r2SCAN meta-GGA predicts that AlTc3Sc2 in #194 has a volume of 16.8 Å³ per atom.
r2SCAN+rVV10, for the best-conducting or the mean polarisation predicts that NbBaN2 in #129 has an energy of the lowest plasmon for the best-conducting or the mean polarisation of 12.58 eV.
r2SCAN+U fit to orders gives MnPrO3 in #62 a magnon bandwidth by the fit to orders of 164 meV, a Curie-Weiss temperature by the fit to orders of 622 K and a spin-wave stiffness by the fit to orders of 190 meV Å². When MnPrO3 (Pnma) is measured, the Curie-Weiss temperature is 5 K (antiferromagnetic sample with about 4% Mn4+).
GGA-PBEsol gives AgNaSe in #129 a volume of 21.2 Å³ per atom.